Calculated properties

VF3Cl (Pm-3m) by r2SCAN meta-GGA → unit cell volume 61.59 Å³, number of atoms in the cell 5
tin selenide Sn5Se6 (C2/m) by MACE-MPA-0 (machine-learned potential) → unit cell volume (Z = 2) 617.7 Å³
potassium yttrium sulfide KYS2 (R-3m) by GGA-PBE → unit cell volume (hexagonal axes) 314.1 Å³, number of formula units Z 3, volume per atom 26.18 Å³
BeSiF6 (R-3) by r2SCAN+rVV10 → unit cell volume (hexagonal axes, 24 atoms) 214.6 Å³
In2Al4Se3S3 (Cm) by r2SCAN+D3(BJ) → unit cell volume (Z = 2) 603.4 Å³, volume per atom 25.14 Å³
Rb2SeS4 (C2) by HSE06+D3 → unit cell volume (56 atoms) 1683 Å³, volume per atom 30.06 Å³
tetragonal Rb2KScF6 by r2SCAN meta-GGA → unit cell volume 362.6 Å³, number of formula units Z 2
Ag2CdVS2Te2 (Fmm2) by GGA-PBEsol → unit cell volume (32 atoms) 821.3 Å³, volume per atom 25.66 Å³
Cu4S3 (P21212) by r2SCAN meta-GGA → unit cell volume 450.0 Å³, number of atoms in the cell 28, volume per atom 16.07 Å³
orthorhombic tridymite (SiO2) (C2221) by DFT-LDA → unit cell volume 307.8 Å³, number of atoms in the cell 24
sodium barium vanadium oxide NaBaVO4 (P3m1) by PBE+U → unit cell volume 224.3 Å³, number of formula units Z 2
CdPdAu6 intermetallic (I4/mmm) by TM → unit cell volume 271.9 Å³, number of formula units Z 2
titanium aluminum silicide Ti2Al5Si (P-4m2) by r2SCAN meta-GGA → unit cell volume (8 atoms) 121.0 Å³
SiGe (R-3m) by GFN1-xTB (tight binding) → unit cell volume (hexagonal axes) 276.5 Å³, number of formula units Z 6, volume per atom 23.04 Å³
Al4P3N (Amm2) by GFN1-xTB (tight binding) → unit cell volume (16 atoms) 309.7 Å³
magnesium chromium iodide Mg2CrI6 (C2/m) by r2SCAN+U+rVV10 → unit cell volume (18 atoms) 612.0 Å³